DFT results

Calculations on hafnium replacing silicon in amorphous Si40N40O20 with HSE06 (remark: this method missed its lab check in oxides; a learned potential made the glass; only 3 of 6 sites gave a value) yield a standard deviation over sites of the vertical level above valence band (charge 0 to -1) of 0.45 eV.
Calculations on CaNi4Ga8 [I4/mmm, No. 139] with r2SCAN yield a resistivity times mean free path along worst axis of 20.9 ×10⁻¹⁶ Ω m².
With r²SCAN with spin–orbit coupling, we obtain for TiCoIr6 [P4/mmm, No. 123] an orbital moments (spins along c, Co) of 0.104 μB and an orbital moments (spins along a, Co) of 0.075 μB.
With PBEsol, we obtain for Rb2PdSSe [Cmc2_1, No. 36] a lowest optical phonon at the zone centre (negative if imaginary) of 15.33 cm⁻¹.